First-principles data

| Formula | Space group | Case | Functional | Remark | Result |
|---|---|---|---|---|---|
| Rb2LiEuI6 | Fm-3m, #225 | - | r²SCAN+rVV10 | - | total magnetic moment per atom 0.6 μB/atom |
| GaAl2P3 | Cc, #9 | uniaxial strain ∥ [100]: -1% | DFT-LDA | - | calculated E_g (direct) 1.749 eV |
| h-BN | - | (V_B + Be_B) complex | r2SCAN meta-GGA | Be_B–v_B can rearrange into a lower defect; v_B can rearrange into a lower defect | pairing energy (Be_B′ + V_B^× → (Be_B-V_B)′, energy cost of separating the pair) 1.02 eV; pairing energy (Be_B′ + V_B′ → (Be_B-V_B)′′, energy cost of separating the pair) -0.59 eV |
| Sc8CoAg2 | C2/m | - | r²SCAN + SOC | - | orbital magnetic moment of cobalt with spins along the b axis 0.041 μ_B |
| (001)-oriented Pr2Ti2O5S2 surface | I4/mmm, #139 | top layer S, then Pr, from the bulk band edges | r2SCAN meta-GGA | 4f levels left out | surface ionization potential (IP) 6.3 eV |
| Bi8MoAs7S24 | P1 | - | HSEsol | - | atomic volume 23 Å3/atom |
| (101)-oriented Y5PtZn4 surface | P4/mmm, #123 | slab thickness = 3.5 Å | HSEsol | - | workfunction 3.6 eV |
| Mo3Al5 | Cmmm, #65 | - | GGA-PBEsol | - | atomic volume 15 Å3/atom |
| Ag2SrGeCl6 | R3, #146 | - | GW (G0W0@HSE06) | - | calculated band gap E_g 5.3 eV |
| Sc2Cu2C | R-3m, #166 | - | PET-OMat-S (machine-learned potential) | - | lowest optical-branch frequency at the BZ center (negative for an imaginary mode) 82.82 1/cm |
| Ba3As14 | P21/c, #14 | - | HSE06 hybrid DFT | - | calculated band gap E_g 1.8 eV |
| Ba3Ag4Al7 | C2/m | - | r2SCAN meta-GGA | - | Re(ε) at 633 nm -2.8; imaginary dielectric function ε_2(633 nm) 20 |
| Ti3CoTe | P21/m, #11 | - | r2SCAN meta-GGA | - | net spin magnetisation including spin-orbit coupling 0.55 μB per formula unit |
| LaScZn2 | P4/mmm, #123 | point defect Hf_La, 1 of 8 replaced | GGA-PBEsol | - | energy of substitution 0.9 eV |
| NbVW6 | Cmmm, #65 | - | r2SCAN meta-GGA | - | plasma frequency 6.34 eV; Fermi velocity v_F (rms) 8.08 ×10⁵ m/s; ρ_0 × λ 10.7 ×10⁻¹⁶ Ω m²; lowest free-carrier plasma energy 6.05 eV; Drude plasma energy (maximum over directions) 6.62 eV; ρλ product along the best axis 9.92 ×10⁻¹⁶ Ω m² |
| Nb4MoRh5 | Pmmm, #47 | - | r2SCAN meta-GGA | - | occupation n_4d per Nb atom 4.1; centre of gravity of the occupied Nb 4d states with respect to the Fermi energy -2.51 eV; occupation n_4d per Mo atom 5.1; centre of gravity of the occupied Mo 4d states with respect to the Fermi energy -2.60 eV; occupation n_4d per Rh atom 8.2; centre of gravity of the occupied Rh 4d states with respect to the Fermi energy -3.01 eV |
| CaIn12Sn6 | R-3 | - | r2SCAN meta-GGA | - | plasma frequency 4.28 eV; Fermi velocity v_F (rms) 6.47 ×10⁵ m/s; ρ_0 × λ 18.4 ×10⁻¹⁶ Ω m²; lowest free-carrier plasma energy 4.19 eV; Drude plasma energy (maximum over directions) 4.32 eV; ρλ product along the best axis 18.1 ×10⁻¹⁶ Ω m² |
| Sr3Cu2Sc2O5S2 | I4/mmm, #139 | free holes | r²SCAN + SOC | - | thermoelectric power (TEP) at 600 K with doping of 1e+18 per cubic centimetre 694 μV/K; thermoelectric power (TEP) at 600 K with doping of 1e+19 per cubic centimetre 496 μV/K; thermoelectric power (TEP) at 600 K with doping of 1e+20 per cubic centimetre 298 μV/K; thermoelectric power (TEP) at 600 K with doping of 1e+21 per cubic centimetre 106 μV/K |
| Ca2Ni3O8 | C2/m | - | r²SCAN+U | - | shear elastic modulus 61 GPa; E-modulus 161 GPa |
| Y10PN | P2/m | - | GGA-PBEsol | without LO-TO splitting | top zone-centre optical mode 396 1/cm |
| C6H10N8O8Zn3 | P21/c | - | r²SCAN+rVV10 shifted to the HSE06 gap | - | 589 nm refractive index for polarization 16° off the c-axis 1.52; refractive index for 589 nm light polarised parallel to the b-axis 1.70; index of refraction at 24° to the a-axis for a wavelength of 589 nm 1.74 |
| AuCu2GaTe4 | Fmm2, #42 | - | GGA-PBEsol | - | atomic volume 27 Å3/atom |
| Ti2MoMn | P4/mmm, #123 | - | r2SCAN meta-GGA | - | ρ 6.53 g/cm^3 |
| CrSnTe3 | P21/m, #11 | - | r²SCAN+rVV10 | - | stiffness coefficient c44 6.8 GPa; stiffness coefficient c55 10.7 GPa; stiffness coefficient c66 23.7 GPa; stiffness coefficient c15 1.4 GPa; stiffness coefficient c25 0.6 GPa; stiffness coefficient c35 1.0 GPa |